Computed values

## Ti₃O₃N₂ (space group Cmcm), holes in the valence band
r2SCAN with spin–orbit coupling results
S (900 K, doping 1e+18 cm⁻³): 661 μV/K
S (900 K, doping 1e+19 cm⁻³): 464 μV/K
S (900 K, doping 1e+20 cm⁻³): 275 μV/K
S (900 K, doping 1e+21 cm⁻³): 139 μV/K

## NaInCr₂O₈·2H₂O (space group C2/m), free carriers (electrons)
r2SCAN with spin–orbit coupling results
S (900 K, doping 1e+18 cm⁻³): -828 μV/K
S (900 K, doping 1e+19 cm⁻³): -630 μV/K
S (900 K, doping 1e+20 cm⁻³): -431 μV/K
S (900 K, doping 1e+21 cm⁻³): -232 μV/K